First-principles data

Ga2SiS (I-42d) / r2SCANh / unit cell volume (16 atoms): 342.7 Å³